Y3TaC2H4 in P-3m1 / PET-OMAD, quasi-harmonic to first order, at constant pressure (on a structure that the potential relaxed and DFT didn't) / heat capacity at constant pressure at 300 K by a learned potential 144 J/(mol K)
wurtzite ZnO in P6_3mc / GGA-PBEsol / min. optical phonon freq. at Γ (imag. as negative) 94.85 1/cm / mean linear thermal expansivity at 300 K 3.495 ppm/K / mean Gruneisen parameter ⟨γ⟩ (300 K) 0.541 / heat capacity Cp at 300 K 40.32 J/(mol K) / entropy at 298.15 K 45.24 J/(mol K); vs observed: linear thermal expansion coefficient = 3 10⁻⁶/K (ceramic, 298 K, 0.5% porosity), Grüneisen parameter = 0.814 (zincite, 298 K), heat capacity = 40 J/(mol K) (298 K), standard entropy = 44 J/(mol K) (hexagonal)
YNi2Pt3 in Imma, element: Y / a learned potential, harmonic, at constant volume, on a structure that the potential relaxed and DFT didn't / constant-volume heat capacity CV at 298 K (MLIP, harmonic approximation) 142.2 J/(mol K)
KLiTe in P4/nmm / PET-OMAD-S (machine-learned potential) / mean linear thermal expansivity at 300 K 32.28 ppm/K / mean Gruneisen parameter ⟨γ⟩ (300 K) 1.393 / heat capacity Cp at 300 K 73.41 J/(mol K) / entropy at 298.15 K 115.71 J/(mol K)
ScZr5Sn2 in I4/mmm / PBEsol, quasi-harmonic to first order, at constant pressure, with the electrons' part, if any / constant-pressure heat capacity at 300 K calculated with PBEsol 200.8 J/(mol K)
NaLiS in F-43m / PET-OMAD-S (machine-learned potential) / mean linear thermal expansivity at 300 K 33.30 ppm/K / mean Gruneisen parameter ⟨γ⟩ (300 K) 1.985 / heat capacity Cp at 300 K 72.30 J/(mol K) / entropy at 298.15 K 85.86 J/(mol K)
cubic Ti3Sb / PET-OMAD-S (machine-learned potential) / min. optical phonon freq. at Γ (imag. as negative) 93.72 1/cm / mean linear thermal expansivity at 300 K 11.58 ppm/K / mean Gruneisen parameter ⟨γ⟩ (300 K) 1.682 / heat capacity Cp at 300 K 95.84 J/(mol K) / entropy at 298.15 K 129.28 J/(mol K)
Sr2CoSi2O7 in P-42_1m / harmonic phonons (r2SCAN+U, with PBEsol+U's Born charges) / ratio of upper to lower edge of the lowest phonon band gap (r2SCAN+U, 1 if no gap) 1.05 / E_ZPE (r²SCAN+U) 77.1 meV atom⁻¹ / vibrational contribution to the entropy at T = 298 K from r2SCAN with a Hubbard U correction 238 J/(mol K) / CV at 298 K (harmonic, r²SCAN+U) 214 J/(mol K)